When La4Ru2Ag (Cc) is calculated with r²SCAN, the energy above hull is 33 meV/atom, the cohesive energy is 4.73 eV/atom, the states at Fermi level is 0.60 per eV per atom, the unenhanced Sommerfeld coefficient is 9.80 mJ/(mol K²) and the density is 7.46 g/cm³. We ran PBEsol+DMFT on Co4Ir3 (#160) (under uniaxial strain of -2% in the [1-100] direction) and found that its electronic heat capacity coefficient γ is 70.07 mJ/(mol K²). When Pd7Ti (#187) is calculated with PBEsol+DMFT, the electronic heat capacity coefficient γ is 9.992 mJ/(mol K²). We ran PBEsol+DMFT on Al3Ag3Co2 (#8) and found that its electronic heat capacity coefficient γ is 22.400 mJ/(mol K²).